Calculated properties

When trigonal Cr<sub>2</sub>NaRb<sub>3</sub>Br<sub>9</sub> (space group #164) is calculated with HSE06 hybrid DFT, the largest sphere-integrated Cr moment magnitude is 3.26 Bohr magnetons. We ran r2SCAN+rVV10 on rhombohedral BaSb<sub>2</sub>Te<sub>4</sub> (space group #166) and found that its frequency of the lowest Γ-point optical mode (negative values denote imaginary frequencies) is 28.57 1/cm. We ran r2SCAN+U and HSE06 on AlTiO3 (space group No. 1) (remark: signs depend on the cell's orientation) and found that its piezoelectric polarisation per unit strain, e<sub>21</sub> is -0.26 C/m2, its piezoelectric polarisation per unit strain, e<sub>22</sub> is -0.16 C/m2, its piezoelectric polarisation per unit strain, e<sub>23</sub> is 0.20 C/m2, its piezoelectric polarisation per unit strain, e<sub>24</sub> is 0.25 C/m2, its piezoelectric polarisation per unit strain, e<sub>25</sub> is -0.15 C/m2 and its piezoelectric polarisation per unit strain, e<sub>26</sub> is -0.09 C/m2. We ran HSE06 hybrid DFT on a lead substitutional on magnesium in magnesium aluminate spinel (1/8 substitution) and found that its a-axis length is 8.161 Å, its mean dopant-site bond length (CN = 4) is 2.203 Å and its volume change per atom is 3.103 %. When hexagonal GaPtZr (space group #190) is calculated with r2SCAN meta-GGA, the worst-axis resistivity scaling figure of merit ρ<sub>0</sub> × λ is 83.8 ×10⁻¹⁶ Ω m². When hexagonal Ru<sub>3</sub>Y<sub>3</sub>Ge<sub>2</sub>Si (space group #189) is calculated with r2SCAN meta-GGA, the L* is 75, the a* is 3, the yellowness (b*) is 7 and the chroma (C*<sub>ab</sub>) is 7. We ran r2SCAN+U+rVV10 on monoclinic (NH<sub>4</sub>)<sub>2</sub>Fe<sub>3</sub>(P<sub>2</sub>O<sub>7</sub>)<sub>2</sub>·2H<sub>2</sub>O (space group #14) and found that its calculated band-gap energy is 3.26 eV. We ran HSE06 + SOC on electrons in tetragonal NbGaSr<sub>2</sub>O<sub>6</sub> (space group #87) and found that its Seebeck coefficient S at T = 600 K and doping concentration 1e+18 cm⁻³ is -785 μV K⁻¹, its Seebeck coefficient S at T = 600 K and doping concentration 1e+19 cm⁻³ is -586 μV K⁻¹, its Seebeck coefficient S at T = 600 K and doping concentration 1e+20 cm⁻³ is -390 μV K⁻¹ and its Seebeck coefficient S at T = 600 K and doping concentration 1e+21 cm⁻³ is -203 μV K⁻¹. We ran vdW-DF-cx on a tetragonal TlAuS<sub>2</sub>(100) slab (space group #127) (14.8-Å-thick slab) and found that its VBM depth below vacuum is 5.23 eV. When an orthorhombic CrPrSe<sub>3</sub>(101) slab (space group #62) is calculated with r2SCAN+rVV10 (remark: 4f levels left out), the VBM depth below vacuum is 5.47 eV. Experimentally, SnS (Pnma) has a cohesive energy of 682 kJ/mol (heats of formation). Experimentally, SnS (orthorhombic, Pnma) has a density of 5.08 g/cm³. When α-tin monosulfide (spin-paired calculation) is calculated with r2SCAN+rVV10, the ρ is 5.12 g/cc and the cohesion energy is 3.78 eV atom⁻¹. When a titanium–vacancy defect pair (Ti<sub>In</sub>–V<sub>In</sub>) in c-indium oxide is calculated with PBE0 (remark: the host may rearrange around Ti_In–v_In(+1)), the E<sub>bind</sub> (positive means attraction) for (Ti<sub>In</sub>-V<sub>In</sub>) (q = +1) formed from Ti<sub>In</sub> (q = +1) + V<sub>In</sub> (q = 0) is 0.57 eV. When orthorhombic Mo<sub>2</sub>YLaN<sub>6</sub> (space group #38) is calculated with TPSS, the calculated band-gap energy is 0.91 eV. When a tetragonal Fe<sub>2</sub>ZrSi<sub>2</sub>(001) slab (space group #139) (Zr termination above Si) is calculated with r2SCAN meta-GGA, the work function Φ is 2.76 eV. When monoclinic Fe<sub>2</sub>VO<sub>7</sub>P (space group #8) is calculated with r2SCAN+U, the mean atomic spin moment of iron including its induced spin density is 4 Bohr magnetons. When monoclinic TiCsP<sub>2</sub>S<sub>8</sub> (space group #9) is calculated with r2SCAN + SOC, the valence-band spin splitting Δ<sub>v</sub> is 0.00 meV and the conduction band spin-splitting energy is 3 meV. When hexagonal RuY<sub>3</sub>Ba (space group #194) is calculated with r2SCAN meta-GGA, the magnetization is 0.040 T and the degree of spin polarisation at the Fermi energy is 21 %. When monoclinic Fe<sub>2</sub>MgAsO<sub>4</sub> (space group #15) is calculated with r2SCAN+U, the average Mg Bader charge is 1.76 e, the average Fe Bader charge is 1.40 e, the average As Bader charge is 1.08 e and the average O Bader charge is -1.41 e. We ran r2SCAN meta-GGA on Sr2(HF)2(HF2)2(PF6)F (space group P4122) and found that its bulk modulus is 36 GPa. When F on O's site in W2O3(PO4)2 (space group Pnma) (site 4c at 0.49 0.25 0.11) is calculated with r2SCAN with HSE06 band edges (remark: further charges may be stable), the photoluminescence linewidth at 300 K for recombination of a valence-band hole with the defect in charge state 0 is 0.66 eV. We ran G0W0 from r2SCAN, before the exciton on Mg3V2O8 (space group Cmce) and found that its calculated G₀W₀ quasiparticle gap (excitonic effects neglected) is 5.87 eV. We ran r2SCAN meta-GGA on orthorhombic Mo<sub>2</sub>UNa<sub>2</sub>O<sub>10</sub> (space group #19) and found that its average Na Bader charge is 0.91 e, its average U Bader charge is 3.11 e, its average Mo Bader charge is 2.72 e and its average O Bader charge is -1.04 e. When Mn5O8 (C2/m) is measured, the density is 4.85 g/cm³ (monoclinic, 293 K). We ran r2SCAN+U on monoclinic Mn<sub>5</sub>O<sub>8</sub> (space group #12) and found that its shear modulus is 51.6 GPa, its Young modulus is 129 GPa, its Poisson's ratio σ is 0.25, its ρ is 4.31 g/cc, its bulk modulus is 75.9 GPa and its elastic anisotropy (universal index) is 3.3. When monoclinic sodium zinc orthosilicate (space group #7) (temperature: 600, bands: hse06, carriers: electrons, doping: 19) is calculated with AMSET without the carriers' screening of phonons (r2SCAN's bands fitted to HSE06's, with spin-orbit coupling), the μ<sub>e</sub> (AMSET, 600 K) is 12 cm²/(V s), the electron mobility μ<sub>e</sub> at 600 K along the second-highest-mobility axis (AMSET) is 12 cm²/(V s), the Fröhlich scattering fraction for electrons in the impurity-free crystal at 600 K is 91 %, the polar optical phonon scattering rate of electrons in the pure crystal at 600 K is 295.7 per ps, the μ<sub>n</sub> from AMSET at 600 K and 10¹⁹ electrons/cm³ is 10 cm²/(V s) and the electrical conductivity σ calculated with AMSET for 10¹⁹ cm⁻³ electron doping at 600 K is 15 S/cm.